Simulation summary

PBEsol gives Zr2BC in Amm2 a unit-cell volume (8 atoms) of 99.25 Å³.
r²SCAN+rVV10 gives LaRhGe2 in Cmcm a unit-cell volume of 327.2 Å³ and a number of formula units Z of 4.
PBE gives GeSiO4 in P-421m a unit-cell volume of 106.4 Å³ and a number of atoms in the cell of 12.
r²SCAN gives Sc6InAgZn4 in I4/mmm a unit-cell volume of 465.2 Å³ and a number of atoms in the cell of 24.
PET-MAD-S 1.6 (machine-learned potential) gives CoGe2 in Cmce a unit-cell volume (24 atoms) of 336.9 Å³ and a volume per atom of 14.04 Å³.
MACE-MPA-0 (machine-learned potential) predicts that Fe3Cu3Sn2 in P-6m2 has a unit-cell volume of 114.6 Å³ and a number of atoms in the cell of 8.
r²SCAN gives TiNbCSi in R3m a unit-cell volume (hexagonal axes) of 163.1 Å³ and a number of atoms in the cell of 12.
r²SCAN gives CaZn4 in Cmcm a unit-cell volume (20 atoms) of 371.2 Å³.
PET-OMAD-S (machine-learned potential) predicts that Hf3MoC4 in I4/mmm has a unit-cell volume (16 atoms) of 186.1 Å³ and a volume per atom of 11.63 Å³.
r²SCAN+rVV10 gives Ga2TeSe2 in Cc a unit-cell volume of 547.4 Å³ and a number of atoms in the cell of 20.
SCAN+rVV10 gives CaYSe2 in P4/mmm a unit-cell volume of 97.87 Å³ and a number of atoms in the cell of 4.
r²SCAN predicts that scandium borate (ScBO3) in C2/c has a unit-cell volume (60 atoms) of 568.8 Å³.
r²SCANh gives Ag8BiCd16Ga7S32 in Cm a unit-cell volume of 3045 Å³ and a number of formula units Z of 2.
HSE06 predicts that BeCd3S4 in I-42m has a unit-cell volume (16 atoms) of 353.6 Å³.
r²SCAN+rVV10 predicts that KAl(CO3)2 in R-3m has a unit-cell volume (hexagonal axes) of 327.0 Å³ and a number of formula units Z of 3.
r²SCAN predicts that Li3Ta4S8 in P-3m1 has a unit-cell volume of 249.0 Å³ and a number of formula units Z of 1.
PET-OMat-S (machine-learned potential) gives Co10TiAl in Imm2 a unit-cell volume (24 atoms) of 270.5 Å³.
r²SCAN predicts that CsNaCuP in P21/m has a unit-cell volume of 228.8 Å³ and a number of atoms in the cell of 8.
r²SCAN predicts that GeNb3N4 in R-3m has a unit-cell volume (hexagonal axes, 24 atoms) of 276.2 Å³ and a volume per atom of 11.51 Å³.
r²SCAN+rVV10 gives ZnSc2Mo3N6 in P3m1 a unit-cell volume (12 atoms) of 125.4 Å³ and a volume per atom of 10.45 Å³.
PBEsol gives VRhCoPt in Pmmm a unit-cell volume (4 atoms) of 51.14 Å³.
rigid-ion Morse (force field) gives Li6ZnO4 in P42/nmc a unit-cell volume (Z = 2) of 199.6 Å³.
r²SCAN+rVV10 gives SrLaAgTe3 in P21/m a unit-cell volume (12 atoms) of 404.5 Å³.
r²SCAN predicts that ZnMo6N6 in Fm-3m has a unit-cell volume of 577.7 Å³, a number of formula units Z of 4 and a volume per atom of 11.11 Å³.
HSE06 gives TiTaNbAl5 in P4/mmm a unit-cell volume of 128.8 Å³ and a number of atoms in the cell of 8.
r²SCAN+rVV10 gives FeTaSb7(BF4)7F36 in Pm a unit-cell volume (Z = 1) of 1023 Å³.
LDA gives lanthanum fluoride selenide (LaSeF) in P-6m2 a unit-cell volume (3 atoms) of 60.34 Å³ and a volume per atom of 20.11 Å³.
PBEsol gives WHfSi in I4mm a unit-cell volume (Z = 2) of 98.43 Å³ and a volume per atom of 16.41 Å³.
r²SCAN gives K2CuTaO4 in P4/mmm a unit-cell volume (Z = 1) of 120.8 Å³.
HSE06 predicts that RbRu2O5F in I41md has a unit-cell volume (36 atoms) of 522.0 Å³ and a volume per atom of 14.50 Å³.
r²SCAN predicts that cubic perovskite LaScO3 in Pm-3m has a unit-cell volume of 66.72 Å³ and a number of formula units Z of 1.
r²SCAN+U predicts that La3MoO6 in R-3 has a unit-cell volume (hexagonal axes, 60 atoms) of 991.2 Å³.